HSEsol gives CoMnVS$_4$ [Cm] (uud state) (remark: doubtful: it includes the strain energy of another functional's geometry) an energy relative to the parallel start of 274.9 meV per Mn atom.